Simulation summary

Measurements on Ag3O4P (P-43n) find a heat capacity of 37.5 cal/(mol K) (293 to 325 K). With r2SCAN meta-GGA, we obtain for monoclinic Ag₃O₄P in #15 a constant-volume heat capacity (Cv, 50 K) of 57.6 J/(mol K), a constant-volume heat capacity (Cv, 100 K) of 93.6 J/(mol K), a constant-volume heat capacity (Cv, 200 K) of 131.2 J/(mol K), a constant-volume heat capacity (Cv, 298 K) of 152.8 J/(mol K), a constant-volume heat capacity (Cv, 600 K) of 181.6 J/(mol K) and a constant-volume heat capacity (Cv, 1000 K) of 192.8 J/(mol K).

With r2SCAN meta-GGA, we obtain for orthorhombic BLi₃S₃ in #62 a constant-volume heat capacity (Cv, 50 K) of 25.2 J/(mol K), a constant-volume heat capacity (Cv, 100 K) of 63.7 J/(mol K), a constant-volume heat capacity (Cv, 200 K) of 116.9 J/(mol K), a constant-volume heat capacity (Cv, 298 K) of 140.7 J/(mol K), a constant-volume heat capacity (Cv, 600 K) of 163.8 J/(mol K) and a constant-volume heat capacity (Cv, 1000 K) of 170.8 J/(mol K).

Calculations on triclinic AsO₃Sr in #1 with r2SCAN meta-GGA yield a constant-volume heat capacity (Cv, 50 K) of 26.0 J/(mol K), a constant-volume heat capacity (Cv, 100 K) of 52.5 J/(mol K), a constant-volume heat capacity (Cv, 200 K) of 82.0 J/(mol K), a constant-volume heat capacity (Cv, 298 K) of 97.0 J/(mol K), a constant-volume heat capacity (Cv, 600 K) of 115.5 J/(mol K) and a constant-volume heat capacity (Cv, 1000 K) of 121.0 J/(mol K).

Calculations on hexagonal antiperovskite Ba₃NSb in #194 with r2SCAN+rVV10 yield a constant-volume heat capacity (Cv, 50 K) of 67.0 J/(mol K), a constant-volume heat capacity (Cv, 100 K) of 95.5 J/(mol K), a constant-volume heat capacity (Cv, 200 K) of 113.5 J/(mol K), a constant-volume heat capacity (Cv, 298 K) of 119.0 J/(mol K), a constant-volume heat capacity (Cv, 600 K) of 123.0 J/(mol K) and a constant-volume heat capacity (Cv, 1000 K) of 124.0 J/(mol K).